PbMg2S2Se (P3m1); GGA-PBE; volume of the conventional unit cell (Z = 1): 169.5 Å³; volume per atom: 28.25 Å³
MoNb3CrN5 (Imm2); GGA-PBEsol; volume of the conventional unit cell: 200.1 Å³; number of formula units Z: 2
CeRuB2 (Pnma); r²SCAN; volume of the conventional unit cell (Z = 4): 204.8 Å³; volume per atom: 12.80 Å³
TmPdH3 (Pm-3m); r²SCAN; volume of the conventional unit cell: 48.75 Å³; number of atoms in the cell: 5; volume per atom: 9.750 Å³
Al2B5N4P3 (Imm2); OFR2; volume of the conventional unit cell: 270.8 Å³; number of atoms in the cell: 28
DyYbHf (Pmmn); r²SCAN; volume of the conventional unit cell (24 atoms): 687.6 Å³; volume per atom: 28.65 Å³
Cu3Ge2Nb2O12 (P-1); r2SCAN+U; volume of the conventional unit cell: 226.9 Å³; number of formula units Z: 1
I (Cmcm); r2SCAN+rVV10; volume of the conventional unit cell (24 atoms): 993.6 Å³; volume per atom: 41.40 Å³
MoNi5 (Cmmm); GGA-PBEsol; volume of the conventional unit cell (12 atoms): 133.3 Å³
RaMnSbF (P4/nmm); r2SCAN+rVV10; volume of the conventional unit cell (8 atoms): 205.1 Å³
AuIn3P2Te2 (P-4m2); LDA; volume of the conventional unit cell: 225.6 Å³; number of atoms in the cell: 8; volume per atom: 28.19 Å³
FrCmS2 (R-3m); r2SCAN+rVV10; volume of the conventional unit cell (hexagonal axes): 368.4 Å³; number of atoms in the cell: 12
LaAg2Al3 (P6/mmm); GGA-PBE; volume of the conventional unit cell: 121.7 Å³; number of formula units Z: 1; volume per atom: 20.28 Å³
Ge4S3Te (C2/m); GGA-PBEsol; volume of the conventional unit cell: 330.1 Å³; number of atoms in the cell: 16
In3GaTe4 (I422); PET-MAD-S 1.6 (machine-learned potential); volume of the conventional unit cell: 514.8 Å³; number of formula units Z: 2
PtGe2 (P6/mmm); PET-OMat-S (machine-learned potential); volume of the conventional unit cell: 52.16 Å³; number of atoms in the cell: 3
LuPt2Cu3 (P6/mmm); r2SCAN+rVV10; volume of the conventional unit cell (6 atoms): 92.40 Å³
Mg3HgZnSe5 (R3m); HSE; volume of the conventional unit cell (hexagonal axes): 788.1 Å³; number of formula units Z: 3
HfPtSe3Te (Pm); rev-vdW-DF2; volume of the conventional unit cell: 143.2 Å³; number of atoms in the cell: 6
Ru2ZrSi (Fm-3m); r²SCAN; volume of the conventional unit cell: 235.7 Å³; number of formula units Z: 4
ordered ScW0.5Mo0.5 (P4mm); GGA-PBEsol; volume of the conventional unit cell (4 atoms): 76.29 Å³
CdZnSe2 (Pmn21); GGA-PBE; volume of the conventional unit cell: 211.7 Å³; number of formula units Z: 2
ZnSnS3 (R-3); r2SCAN+D3(BJ); volume of the conventional unit cell (hexagonal axes): 635.9 Å³; number of atoms in the cell: 30
Hf3S2Se3Te (P3m1); rVV10; volume of the conventional unit cell: 230.2 Å³; number of atoms in the cell: 9
WMo5N6 (C2/m); PET-OMat-S (machine-learned potential); volume of the conventional unit cell: 241.6 Å³; number of atoms in the cell: 24; volume per atom: 10.07 Å³
TiRuIrGa (F-43m); r²SCAN; volume of the conventional unit cell (Z = 4): 224.7 Å³
Ca2In (Pnma); GGA-PBEsol; volume of the conventional unit cell (Z = 4): 370.1 Å³
CaPdAl6 (P4/mmm); vdW-DF-cx; volume of the conventional unit cell (8 atoms): 153.9 Å³
SrAg2BS4 (I-42m); r²SCAN; volume of the conventional unit cell (Z = 2): 312.3 Å³
BaCaTi2O6 (I-42m); GGA-PBEsol; volume of the conventional unit cell: 239.1 Å³; number of formula units Z: 2; volume per atom: 11.96 Å³
Sb2SeTe2 (R3m); r2SCAN+D3(BJ); volume of the conventional unit cell (hexagonal axes, Z = 3): 458.6 Å³; volume per atom: 30.58 Å³
Ca3CrN4 (Pnma); r²SCAN; volume of the conventional unit cell (Z = 4): 433.0 Å³